| Crystal | Space group | Method | Result |
|---|---|---|---|
| VFe5Al2 | I4/mmm | DFT (r2SCAN) | site-projected magnetic moment of V -1.32 Bohr magnetons; site-projected magnetic moment of Al -0.09 Bohr magnetons |
| Fr2LiPuBr6 | Fm-3m | r2SCAN+rVV10 | site-projected magnetic moment of Pu 4.78 Bohr magnetons |
| Fe2NiGa | I4/mmm, no. 139 | DFT (r2SCAN) | site-projected magnetic moment of Fe 2.75 Bohr magnetons; site-projected magnetic moment of Ni 0.43 Bohr magnetons; site-projected magnetic moment of Ga -0.10 Bohr magnetons |
| Y3CoGe2 | Pnma, no. 62 | DFT (r2SCAN) | site-projected magnetic moment of Co 1.21 Bohr magnetons |
| SrAgNpTe3 | P2_1/m, no. 11 | r2SCAN+rVV10 | site-projected magnetic moment of Np 3.83 Bohr magnetons |
| CoAu2Sn4 | C2/m, no. 12 | DFT (r2SCAN) | site-projected magnetic moment of Co 0.83 Bohr magnetons |
| Mn2IBr2F | P3m1, no. 156 | r2SCAN+U+rVV10 | site-projected magnetic moment of I 0.08 Bohr magnetons; site-projected magnetic moment of F -0.05 Bohr magnetons |
| Mg2CoNpO6 | R3, no. 146 | r2SCAN+U | site-projected magnetic moment of Co 2.58 Bohr magnetons; site-projected magnetic moment of Np 1.17 Bohr magnetons |
| YScMg2 | P4/mmm, no. 123 | DFT (r2SCAN) | site-projected magnetic moment of Y 0.04 Bohr magnetons; site-projected magnetic moment of Sc 0.18 Bohr magnetons |
| NaCu2AmF8 | I422, no. 97 | DFT (r2SCAN) | site-projected magnetic moment of Cu -0.74 Bohr magnetons; site-projected magnetic moment of Am 5.41 Bohr magnetons; site-projected magnetic moment of F -0.06 Bohr magnetons |
| Ag6MnF12 | R-3, no. 148 | r2SCAN+U | site-projected magnetic moment of Ag -0.23 Bohr magnetons; site-projected magnetic moment of Mn 2.63 Bohr magnetons |
| Ni8Pt2Sn | C2/m, no. 12 | DFT (r2SCAN) | site-projected magnetic moment of Pt 0.29 Bohr magnetons |